R-3m Y2C(10-14) on P63mc InN(10-10), fit 3 | r2SCAN+rVV10 with HSE06 band edges (remark: this method failed a lab check: a barrier's change between two metals on one substrate) | Schottky barrier height for electrons: -1.16 eV | Schottky barrier height for holes: 1.84 eV
Hf5Si3 contact on Si(001), with Er segregated at the interface | r2SCAN with HSE06 band edges (remark: this method failed its lab check; 4f levels left out) | Schottky barrier height for electrons: 0.29 eV | Schottky barrier height for holes: 0.83 eV
α-B6O(01-12) with a tetragonal MoO2(101) overlayer | r2SCAN+rVV10 with HSE06 band edges (remark: this method failed a lab check: a barrier's change between two metals on one substrate) | Schottky barrier height for electrons: 1.81 eV | Schottky barrier height for holes: 0.998 eV
cubic BaO(100) with a tetragonal Sn(100) overlayer | r2SCAN+rVV10 with HSE06 band edges (remark: this method failed a lab check: a barrier's change between two metals on one substrate) | Schottky barrier height for electrons: 1.51 eV | Schottky barrier height for holes: 1.71 eV
RuGa contact on AlAs(001) | r2SCAN with HSE06 band edges (remark: this method failed its lab check) | Schottky barrier height for electrons: 1.02 eV | Schottky barrier height for holes: 0.97 eV
trigonal Te(10-10) with a cubic LaSn3(111) overlayer | r2SCAN+rVV10 with HSE06 band edges (remark: this method failed a lab check: a barrier's change between two metals on one substrate) | Schottky barrier height for electrons: 0.27 eV | Schottky barrier height for holes: 0.14 eV
V on Ga2AsP(001) | r2SCAN with HSE06 band edges (remark: this method failed a lab check: a barrier's change between two contacts on one III–V crystal; this method failed a lab check: a barrier's change between two nitrides or other such compounds on Si or Ge) | Schottky barrier height for electrons: 1.03 eV
orthorhombic perovskite YScO3(110) with a Fe2P-type Pd2Si(11-21) overlayer | r2SCAN+rVV10 with HSE06 band edges (remark: this method failed a lab check: a barrier's change between two metals on one substrate) | Schottky barrier height for electrons: 3.08 eV | Schottky barrier height for holes: 3.22 eV
cubic AlP(100) with an orthorhombic Cu3Sn(001) overlayer, fit 2 | r2SCAN+rVV10 with HSE06 band edges (remark: this method failed a lab check: a barrier's change between two metals on one substrate) | Schottky barrier height for electrons: 0.597 eV | Schottky barrier height for holes: 1.67 eV
tetragonal ZnSiAs2(110) with a fcc Cu(111) overlayer | r2SCAN+rVV10 with HSE06 band edges (remark: this method failed a lab check: a barrier's change between two metals on one substrate) | Schottky barrier height for electrons: 0.956 eV | Schottky barrier height for holes: 0.738 eV
interface between Au(001) and Al2SiO5(001) (andalusite structure) | r2SCAN+rVV10 with HSE06 band edges | Schottky barrier height for electrons: 4.03 eV
IrSi contact on Si(111), with Ge segregated at the interface | r2SCAN with HSE06 band edges (remark: this method failed its lab check) | Schottky barrier height for electrons: 0.74 eV | Schottky barrier height for holes: 0.38 eV
Gd5Si3 contact on Si(001), with Zr segregated at the interface | r2SCAN with HSE06 band edges (remark: this method failed its lab check; 4f levels left out) | Schottky barrier height for electrons: 0.13 eV | Schottky barrier height for holes: 0.99 eV
Pm-3m Cu3Au(111) on C2/m MnPS3(001) | r2SCAN+rVV10 with HSE06 band edges (remark: this method failed a lab check: a barrier's change between two metals on one substrate) | Schottky barrier height for electrons: 1.02 eV | Schottky barrier height for holes: 1.97 eV
PtZn contact on 4H-SiC(000-1) | r2SCAN with HSE06 band edges (remark: this method failed its lab check) | Schottky barrier height for electrons: 1.20 eV | Schottky barrier height for holes: 1.94 eV
interface between Ir(001) and CaWO4(001) (scheelite structure) | r2SCAN+rVV10 with HSE06 band edges | Schottky barrier height for electrons: 1.83 eV
tetragonal Ca4Sb2O(001) with a TiSi2(010) [Cmcm] overlayer | r2SCAN+rVV10 with HSE06 band edges (remark: this method failed a lab check: a barrier's change between two metals on one substrate) | Schottky barrier height for electrons: 0.37 eV | Schottky barrier height for holes: 0.99 eV
skutterudite IrAs3(110) with a hexagonal Cr2AlC(0001) overlayer | r2SCAN+rVV10 with HSE06 band edges (remark: this method failed a lab check: a barrier's change between two metals on one substrate) | Schottky barrier height for electrons: 1.04 eV | Schottky barrier height for holes: -0.32 eV
monoclinic In2Ge2O7(111) with an orthorhombic ScGe(111) overlayer | r2SCAN+rVV10 with HSE06 band edges (remark: this method failed a lab check: a barrier's change between two metals on one substrate) | Schottky barrier height for electrons: 0.172 eV | Schottky barrier height for holes: 3.71 eV
rhombohedral LiTaO3(11-20) with a tetragonal TiAl3(112) overlayer | r2SCAN+rVV10 with HSE06 band edges (remark: this method failed a lab check: a barrier's change between two metals on one substrate) | Schottky barrier height for electrons: 0.79 eV | Schottky barrier height for holes: 4.46 eV
Pd on CdS(0001) | r2SCAN with HSE06 band edges (remark: this method failed a lab check: a barrier's change between two contacts on one III–V crystal; this method failed a lab check: a barrier's change between two nitrides or other such compounds on Si or Ge) | Schottky barrier height for electrons: 0.30 eV | Schottky barrier height for holes: 1.86 eV; vs measured: Pd on CdS: Schottky barrier for electrons = 0.59 eV (300 K, n-type, chemically prepared surface, capacitance-voltage)
Gd3Si5 on Si(001), with segregated La | r2SCAN with HSE06 band edges (remark: this method failed its lab check; 4f levels left out) | Schottky barrier height for electrons: 0.20 eV | Schottky barrier height for holes: 0.92 eV
rhombohedral KNdS2(0001) with a fcc Ni(111) overlayer | r2SCAN+rVV10 with HSE06 band edges (remark: this method failed a lab check: a barrier's change between two metals on one substrate; 4f levels left out) | Schottky barrier height for electrons: 2.78 eV | Schottky barrier height for holes: 0.288 eV
HfxSi1−xO2 (x = 0.7) gate dielectric on GaN | r2SCAN with hybrid band edges (remark: a learned potential made the glass; this method failed a lab check: barrier for electrons) | conduction band offset (CBO, barrier for electrons): 2.586 eV